First-principles data

With r2SCAN, we obtain for BaAg4Al (P-6m2) a Ba 5d PDOS at EF (states/eV/Ba atom) of 0.98, an Ag 4d PDOS at EF (states/eV/Ag atom) of 0.058 and an Al 3p PDOS at EF (states/eV/Al atom) of 0.55.

With r2SCAN, we obtain for ScRhIrGa (F-43m) a Sc 3d PDOS at EF (states/eV/Sc atom) of 0.092, a Rh 4d PDOS at EF (states/eV/Rh atom) of 0.14, an Ir 5d PDOS at EF (states/eV/Ir atom) of 0.11, a Ga 4s PDOS at EF (states/eV/Ga atom) of 0.003 and a Ga 4p PDOS at EF (states/eV/Ga atom) of 0.071.

Calculations on Ti6MnFe5 (Cmmm) with r2SCAN yield a Ti 3d PDOS at EF (states/eV/Ti atom) of 0.13, a Mn 3d PDOS at EF (states/eV/Mn atom) of 0.22 and a Fe 3d PDOS at EF (states/eV/Fe atom) of 0.14.

With r2SCAN, we obtain for HfRhTiZr (No. 44) a Hf 5d PDOS at EF (states/eV/Hf atom) of 0.52, a Zr 4d PDOS at EF (states/eV/Zr atom) of 0.80, a Ti 3d PDOS at EF (states/eV/Ti atom) of 0.86 and a Rh 4d PDOS at EF (states/eV/Rh atom) of 0.35.

With r2SCAN, we obtain for Sr2Pt3AgAs4 (P-4m2) a Sr 4d PDOS at EF (states/eV/Sr atom) of 0.16, a Pt 5d PDOS at EF (states/eV/Pt atom) of 0.26, an Ag 4d PDOS at EF (states/eV/Ag atom) of 0.072, an As 4s PDOS at EF (states/eV/As atom) of 0.038 and an As 4p PDOS at EF (states/eV/As atom) of 0.29.

With r²SCAN+rVV10, we obtain for AgAuSe₃Te (No. 11) an Ag 4d PDOS at EF (states/eV/Ag atom) of 0.010, an Au 5d PDOS at EF (states/eV/Au atom) of 0.013, a Te 5s PDOS at EF (states/eV/Te atom) of 0.00, a Te 5p PDOS at EF (states/eV/Te atom) of 0.032 and a Se 4p PDOS at EF (states/eV/Se atom) of 0.024.

Calculations on Sr3CaAl8 (P3m1) with r2SCAN yield a Sr 4d PDOS at EF (states/eV/Sr atom) of 0.47, a Ca 3d PDOS at EF (states/eV/Ca atom) of 0.43 and an Al 3p PDOS at EF (states/eV/Al atom) of 0.38.

Calculations on Fe₂Hf₃Rh (No. 123) with r2SCAN yield a Hf 5d PDOS at EF (states/eV/Hf atom) of 0.32, a Fe 3d PDOS at EF (states/eV/Fe atom) of 0.41 and a Rh 4d PDOS at EF (states/eV/Rh atom) of 0.40.

Calculations on LaP₅Y₄ (No. 71) with r2SCAN yield a La 5d PDOS at EF (states/eV/La atom) of 0.069, a La 4f PDOS at EF (states/eV/La atom) of 0.018, an Y 4d PDOS at EF (states/eV/Y atom) of 0.055 and a P 3p PDOS at EF (states/eV/P atom) of 0.065.

With r2SCAN, we obtain for Au₆Cu₂In (No. 12) a Cu 3d PDOS at EF (states/eV/Cu atom) of 0.095, an Au 5d PDOS at EF (states/eV/Au atom) of 0.074, an In 5s PDOS at EF (states/eV/In atom) of 0.11 and an In 5p PDOS at EF (states/eV/In atom) of 0.40.

With r2SCAN, we obtain for Ge₂NiSr (No. 63) a Sr 4d PDOS at EF (states/eV/Sr atom) of 0.36, a Ni 3d PDOS at EF (states/eV/Ni atom) of 0.66, a Ge 4s PDOS at EF (states/eV/Ge atom) of 0.060 and a Ge 4p PDOS at EF (states/eV/Ge atom) of 0.39.

Calculations on Au₂In₃PtScY₂ (No. 38) with r2SCAN yield an Y 4d PDOS at EF (states/eV/Y atom) of 0.60, a Sc 3d PDOS at EF (states/eV/Sc atom) of 0.76, a Pt 5d PDOS at EF (states/eV/Pt atom) of 0.14, an Au 5d PDOS at EF (states/eV/Au atom) of 0.058, an In 5s PDOS at EF (states/eV/In atom) of 0.022 and an In 5p PDOS at EF (states/eV/In atom) of 0.37.